{"compound": "monoclinic CsKNbSSe₂", "space_group": "C2/m, #12", "method": "r²SCAN+rVV10", "effective mass of conduction electrons along a direction inclined 14° to the reciprocal lattice vector a* [m0]": 0.88, "me*[010] [m0]": 2.1, "electron effective mass along a direction 14° from [001] [m0]": 2.8}
{"compound": "CaMn2ZrO6", "space_group": "R3", "method": "r²SCAN+U", "11 component of the elastic stiffness tensor in Voigt notation [GPa]": 286, "12 component of the elastic stiffness tensor in Voigt notation [GPa]": 143, "13 component of the elastic stiffness tensor in Voigt notation [GPa]": 86.1, "33 component of the elastic stiffness tensor in Voigt notation [GPa]": 168, "44 component of the elastic stiffness tensor in Voigt notation [GPa]": 62.6, "14 component of the elastic stiffness tensor in Voigt notation [GPa]": 4.4}
{"compound": "hexagonal HoK₃O₇Si₂", "space_group": "P6₃/mcm, #193", "system": "at 300 kelvin", "method": "r2SCAN", "cutoff frequency for 50% of the phonon heat transport [cm-1]": 51, "cutoff frequency for 90% of the phonon heat transport [cm-1]": 232}
{"compound": "tetragonal As₄GeSiZn₂", "space_group": "I-4, #82", "system": "holes", "method": "HSE06 + SOC", "maximum power factor per unit relaxation time (PF/τ) for Seebeck magnitudes ≥ 100 μV/K at 300 K [×10¹⁰ W/(m K² s)]": 6.9, "maximum power factor per unit relaxation time (PF/τ) for Seebeck magnitudes ≥ 100 μV/K at 600 K [×10¹⁰ W/(m K² s)]": 29}
{"compound": "monoclinic Al₄O₈Si", "space_group": "C2/m, #12", "system": "N_O defect, Wyckoff site 4i, x = 0.36, y = 0, z = 0.54", "method": "HSE06", "acceptor ionization energy (−/0) [eV]": 1.88, "(−/0) defect level below the bottom of the conduction band [eV]": 4.75}
{"compound": "rhombohedral O₆PtSr₄", "space_group": "R-3c, #167", "system": "at 600 kelvin", "method": "r2SCAN", "cutoff frequency for 50% of the phonon heat transport [cm-1]": 62, "cutoff frequency for 90% of the phonon heat transport [cm-1]": 173}
{"compound": "FePt3B2", "space_group": "Fmm2", "system": "on the lattice of FeNi3B2", "method": "PET-OMat-S (machine-learned potential)", "lowest optical-branch frequency at the BZ center (negative for an imaginary mode) [cm-1]": -112.5}
{"compound": "Cu4SnP10", "space_group": "R3m", "method": "r2SCAN", "mean linear thermal expansivity at 100 K [10⁻⁶/K]": 5.2, "mean linear thermal expansivity at 200 K [10⁻⁶/K]": 8.2, "mean linear thermal expansivity at 300 K [10⁻⁶/K]": 9.6, "mean linear thermal expansivity at 400 K [10⁻⁶/K]": 10.2, "mean linear thermal expansivity at 500 K [10⁻⁶/K]": 10.5, "mean linear thermal expansivity at 700 K [10⁻⁶/K]": 10.8}
{"compound": "tetragonal AgCuSnTe₄Zn", "space_group": "I-4, #82", "method": "r²SCAN, harmonic", "r²SCAN maximum phonon frequency ω_max [cm-1]": 196, "r2SCAN minimum phonon frequency ω_min over cell-doubling modes (< 0 if imaginary) [cm-1]": 30, "upper bound over lower bound of the lowest forbidden phonon frequency range (DFT-r2SCAN, 1 if there is none)": 1.04, "1D u_rms(Cu) at 0 K (r2SCAN) [angstrom]": 0.0532, "Cu phonon band center from r2SCAN [cm-1]": 124, "copper mean force constant ⟨F⟩ calculated with r2SCAN [N/m]": 67}
{"compound": "monoclinic Ge₂Mn₅O₂₀Ti₃", "space_group": "P2/c, #13", "method": "r²SCAN+U", "remark": "the magnetic order is undecided", "maximum local moment m_max [Bohr magnetons]": 2.58, "magnetic polarization J [T]": 0.12, "min(E_non-FM) − EFM [meV per magnetic atom]": -3}
{"compound": "monoclinic S₄Sc₄Y", "space_group": "C2/m, #12", "method": "r2SCAN", "shear modulus [GPa]": 45.7, "Young's modulus (Y) [GPa]": 117, "lateral contraction ratio ν": 0.28, "volumetric mass density [g cm⁻³]": 3.71, "modulus of hydrostatic compression [GPa]": 87.8, "universal elastic anisotropy index": 0.76}
{"compound": "K6NiSi2O8", "space_group": "P-1", "method": "r²SCAN+U shifted to the HSE06 gap", "direct optical absorption onset E_onset at 1 μm⁻¹ [eV]": 5.44, "calculated blueshift of the absorption onset from the bandgap [eV]": 1.00, "direct optical absorption onset E_onset at 10 μm⁻¹ [eV]": 5.95, "linear absorption coefficient (direct transitions, 589 nm) [per μm]": 0.00, "theoretical maximum power conversion efficiency of a 0.5 μm thick solar cell from direct absorption [%]": 0.0}
{"compound": "orthorhombic CrIrTe", "space_group": "Cmcm, #63", "method": "r²SCAN+rVV10", "44 component of the elastic stiffness tensor in Voigt notation [GPa]": 24.5, "55 component of the elastic stiffness tensor in Voigt notation [GPa]": 87.6, "66 component of the elastic stiffness tensor in Voigt notation [GPa]": 19.6}
{"compound": "C16H30Cl4N4O2U", "space_group": "P-1", "method": "r²SCAN+rVV10 shifted to the HSE06 gap", "refractive index (589 nm, nearly ⊥ bc plane)": 1.62, "n(589 nm) at 27° from the b axis": 1.70, "589 nm refractive index for polarization 42° off the c-axis": 1.73}
{"compound": "monoclinic N₄NbTi₄", "space_group": "C2/m, #12", "system": "spin-orbit: if heavy", "method": "phonons alone in r²SCAN, at 300 K", "electron-phonon resistivity ρe-ph at T = 300 K [μΩ·cm]": 51.88, "electron λ_mfp (300 K, r2SCAN, any SOC correction applied) [nm]": 2.8}
{"compound": "orthorhombic InIr₂Y₂", "space_group": "Immm, #71", "method": "r2SCAN", "formation energy per atom [eV atom⁻¹]": -0.8}
{"compound": "rhombohedral InTaTi₆", "space_group": "R-3m, #166", "method": "r2SCAN", "dNN(Ti–Ti) [angstrom]": 2.73, "minimum Ti–Ta interatomic distance [angstrom]": 2.76, "minimum Ti–In interatomic distance [angstrom]": 2.91}
{"compound": "Ba2MgIn", "space_group": "Imm2", "method": "r2SCAN", "formation energy per atom [eV atom⁻¹]": -0.3}
{"compound": "hexagonal In₃Ir₂Sc₃(10-10) slab", "space_group": "P-62m, #189", "system": "6.4 Å slab", "method": "HSE06", "DOS near EF (about ±0.2 eV) [states/eV per atom]": 0.572}
{"compound": "tetragonal Ag₃AuCo₃Rh", "space_group": "P-4m2, #115", "system": "with the lattice vectors of RhCo₃Ag₃Cu", "method": "PBEsol+DMFT", "largest screened d-shell local moment in the paramagnetic phase [Bohr magnetons]": 1.730, "largest instantaneous d-shell magnetic moment [Bohr magnetons]": 1.902}
{"compound": "tetragonal Ag₂AlGaTe₄", "space_group": "I-4, #82", "method": "r²SCAN+rVV10", "asymmetry parameter of the electric field gradient at Te": 0.95}
{"compound": "triclinic As₂₆Ga₂₇N", "space_group": "P1, #1", "system": "V_As defect, 1a site, fractional coordinates 0.87, 0.5, 0.22, growth limit where the defect forms most readily", "method": "r²SCAN with HSE06 band edges", "E_form at the VBM (q = -3) [eV]": 5.32}
{"compound": "monoclinic AuCrTe₄", "space_group": "P2/m, #10", "method": "r²SCAN+rVV10", "net magnetization [Bohr magnetons per atom]": 0.0}
{"compound": "Hf2CN", "space_group": "P4/nmm", "method": "r2SCAN", "electron-phonon resistivity at 300 K [μΩ·cm]": 13}